crystal & space group & functional & result \\
\hline
tetragonal MoNbTaW & #139 & DFT-LDA & cell volume V 258.0 Å³; number of formula units Z 4 \\
Sc5Re2C7 & Cmmm & r2SCAN meta-GGA & cell volume V 341.3 Å³; number of atoms in the cell 28 \\